DFT results

InSc₂Y₃N₆ (C2/m) by r²SCAN+D3(BJ)-ATM (remark: without LO-TO splitting) → highest phonon wavenumber at q = 0 (without LO–TO splitting) 604 cm-1
silver tetrachloropalladate (Cmce) by r2SCAN → me* 3.70 m0
CaCd2ZnO4 (Imma) by PBEsol (remark: without LO-TO splitting) → highest phonon wavenumber at q = 0 (without LO–TO splitting) 503 cm-1
Hg₂YbP₂ (P-3m1) by HSE06 → V/N 23 Å³/atom